First-principles data

Task: estimate the DFT (PBEsol) result for a Ta dopant on a Hf site (TaHf) (site 1 of 2) in Hf4ZnC2Sb [P-6m2, no. 187] (1 of 16 replaced).
Answer: substitution energy 0.8 eV

Q: What does DFT-LDA give for Bi substituting for Pd in Pd3In [Pm-3m] (1 in 24)?
A: The substitution energy is -0.2 eV.

Q: What does SevenNet-0 (machine-learned potential) give for Al substituting for Zn (next to 8 Hf, 1 Pt and 5 Zn) in Hf5PtZn4 [P4/mmm] (1 in 16) (remark: doubtful: it relaxed to a cell whose proportions differ from the given one's by over 8%)?
A: The substitution energy is -0.5 eV.

Q: What does r2SCAN meta-GGA give for an Ag dopant on a Fe site (AgFe) in B2 CoFe (1 of 16 replaced)?
A: The substitution energy is 1.8 eV.

Task: estimate the PET-OMat-S (machine-learned potential) result for a Sn dopant on a Sb site (SnSb) in In6P2As3Sb [P-4m2, no. 115] (1 of 4 replaced).
Answer: substitution energy 0.5 eV

Task: estimate the HSE06 hybrid DFT result for a Ge dopant on an As site (GeAs) in SC16 gallium arsenide (1 of 16 replaced) (remark: doubtful: it includes the strain energy of another functional's geometry).
Answer: substitution energy 1.2 eV

Task: estimate the r2SCAN meta-GGA result for an In dopant on a Ge site (InGe) in Ni9Ge2As [P4/mmm, no. 123] (1 of 8 replaced).
Answer: substitution energy 0.8 eV

Q: What does r2SCAN meta-GGA give for a Sb dopant on a Te site (SbTe) (site 3 of 4) in MgCd5Se2Te4 [P3m1, no. 156] (1 of 12 replaced)?
A: The substitution energy is 2.3 eV.

Q: What does PET-OMat-S (machine-learned potential) give for a Pd dopant on a Ni site (PdNi) (next to 1 Pt and 7 Si) in PtNi3Si5 [P3m1, no. 156] (1 of 12 replaced)?
A: The substitution energy is 0.3 eV.

Q: What does PET-OMat-S (machine-learned potential) give for a Cd dopant on a Bi site (CdBi) in LaIn2BiTe4 [P2/m, no. 10] (1 of 4 replaced)?
A: The substitution energy is -0.1 eV.

Q: What does SevenNet-l3i5 (machine-learned potential) give for Sb substituting for Sn (site 2 of 3) in Sn3PtS3Se5 [P3m1] (1 in 9) (remark: doubtful: it includes the strain energy of another functional's geometry)?
A: The substitution energy is 0.6 eV.

Q: What does rev-vdW-DF2 give for a Ta dopant on a Nb site (TaNb) (12-fold site) in Nb5Se4 [I4/m, no. 87] (1 of 15 replaced) (remark: doubtful: it includes the strain energy of another functional's geometry)?
A: The substitution energy is 0.2 eV.